Calculated properties

| formula | symmetry | system | functional | remark | result |
|---|---|---|---|---|---|
| Zn2TiON2 | Cmc2_1 | Zn vacancy migration, ion charge: 2, path: the easiest that leads in all three directions | r2SCAN on a learned potential's paths | - | migration energy for three-dimensional diffusion 1.39 eV |
| rock-salt indium mononitride | - | shear strain of +2.25% between the [110] and [001] directions | GFN1-xTB (tight binding) | - | lowest q = 0 optical phonon frequency ν_opt (minus sign if imaginary) 254.1 cm⁻¹ |
| molybdenum tetraphosphide | C2/c | - | r2SCAN with spin–orbit coupling | The undoped crystal's own electrons and holes change the coefficient by 10 μV/K or more up to 10²⁰ per cm³ at 300 K, up to 10²⁰ at 600 K and up to 10²⁰ at 900 K, and the second set's often at heavier doping and lower temperature too. Those values, of which some even have their sign reversed, hang on the overlap, and on giving electrons and holes the same relaxation time. r2SCAN can close a real gap. HSE06 gives these bands a gap of 0.03 eV | thermopower of the undoped material at room temperature assuming DOS-proportional scattering 12 μV K⁻¹; thermopower of the undoped material at 600 K assuming DOS-proportional scattering 24 μV K⁻¹; thermopower of the undoped material at 900 K assuming DOS-proportional scattering 32 μV K⁻¹ |
| MgSc2Ge2 | P4/mbm | neutral C interstitial, 30-atom cell, chemical potentials of the pure elements | PET-MAD-S 1.6 (machine-learned potential) | - | formation enthalpy -0.15 eV |
| Ge4SeSTe2 | - | sheet | PET-MAD-S 1.6 (machine-learned potential) | doubtful: it relaxed to a cell whose proportions differ from the given one's by over 8% | ΔE_mix vs. isostructural 2D Ge2SeTe and 2D Ge2STe -0.141 meV/atom |
| Cu7Ag | P4/mmm | - | r2SCAN meta-GGA | - | ħΩ_p 8.7 eV; rms electron speed at EF 1.12 ×10⁶ m/s; ω_log 16 meV; Allen–Dynes root-mean-square phonon frequency ω2 19 meV; product λ⟨ω²⟩ of electron-phonon coupling strength and mean-square phonon energy 51 meV²; median phonon energy weighted by α²F(ω)/ω 17 meV |
| Ba4Li3AgAs4 | Imm2 | - | r2SCAN meta-GGA | - | formation energy -1.13 eV per atom |
| La2AuAg3 | Pmm2 | at 4 gigapascals | HSE06 hybrid DFT | - | lowest q = 0 optical phonon frequency ν_opt (minus sign if imaginary) 56.44 cm⁻¹ |
| Ti5Sn3O | P63/mcm | - | r2SCAN meta-GGA | - | density of states at the Fermi level with spin-orbit coupling 0.61 per eV per atom |
| CaSn3Se4 | Cmmm | - | r2SCAN+rVV10 | - | lightness in the CIE L*a*b* color space 74; CIE 1976 a* coordinate -1; CIE 1976 b* coordinate -1; chroma (C*ab) 2 |
| Cs2SnI4Cl2 | C2/m | - | r2SCAN meta-GGA | - | formation energy -1.30 eV per atom |
| LaSc3Au2 | Pmc2_1 | - | r2SCAN meta-GGA | - | distance between the nearest scandium and gold atoms 2.70 Å; distance between the nearest lanthanum and gold atoms 3.03 Å |
| Mg2CdTeSe2 | Cmc2_1 | - | r2SCAN meta-GGA | - | high-frequency dielectric constant ε∞ (r2SCAN) 5.16 |
| NiCu2Sn4 | C2/m | uniaxially strained by +1% along [001] | r2SCAN meta-GGA | - | lowest q = 0 optical phonon frequency ν_opt (minus sign if imaginary) 73.52 cm⁻¹ |
| LaPdSi | I4_1md | - | HSE06 hybrid DFT | - | volume per atom 22.3 Å³/atom |
| SrZnOTe | P6_3mc | - | r2SCAN meta-GGA | - | lowest q = 0 optical phonon frequency ν_opt (minus sign if imaginary) 42.59 cm⁻¹; mean high-frequency relative permittivity 5.452; static refractive index n(0) averaged over directions 2.335 |
| MnPt(110) [P4/mmm]/BiF3(101) [Pnma] | - | - | r2SCAN+rVV10 | - | shortest distance across the interface 1.97 Å; interface dipole barrier -0.86 eV |
| Sr2Au | Fm-3m | - | DFT-LDA | - | formation energy -0.53 eV per atom |
| VCr2Mn | I4/mmm | - | r2SCAN meta-GGA | - | shortest Cr–Cr distance 2.56 Å; distance between the nearest vanadium and manganese atoms 2.57 Å |
| InF3(0001) [R-3c]/YAlO3(110) [Pnma] heterojunction | - | - | r2SCAN+rVV10 with HSE06 band edges | - | valence band offset ΔEv (positive if lower in YAlO3) -2.54 eV; conduction band offset ΔEc (positive if lower in YAlO3) -3.46 eV |
| RhIr4 | I4/m | - | r2SCAN meta-GGA | - | ρλ product along the least favorable axis 4.36 ×10⁻¹⁶ Ω m² |
| Li7Mn9Rh7O32 | R3m | - | HSE06 hybrid DFT | the magnetic order is undecided | net magnetization 0.05 μ_B/atom |
| Sr2MgTeO6 | C2/m | Mg-on-Te antisite defect | HSE06 hybrid DFT | further charges may be stable | acceptor ionization energy (0/1−) 1.12 eV; (0/1−) CTL below the CBM 3.46 eV; (1−/3−) CTL above the VBM 1.83 eV; (1−/3−) CTL below the CBM 2.75 eV; (3−/4−) CTL above the VBM 2.36 eV; (3−/4−) CTL below the CBM 2.22 eV |
| RbInAsH | P3m1 | - | PET-OMat-S (machine-learned potential) | - | volume per atom 27.3 Å³/atom |